DFT results

HSEsol gives IrNb [No. 123] a bulk modulus of 305 GPa. As measured, it has a bulk modulus of 301 GPa (CuAu type).

TM gives Mo4W5 [No. 164] a volume of 16 Å³ per atom.

AM05 gives O3PtSr [No. 182] (remark: doubtful) a mean electron effective mass of 1.64 electron masses.

r²SCAN+rVV10 with HSE06 band edges gives a hexagonal MoS2(0001)/MgF2(101) stack a valence offset (film less substrate) of 4.94 eV and a conduction offset (film less substrate) of -3.24 eV.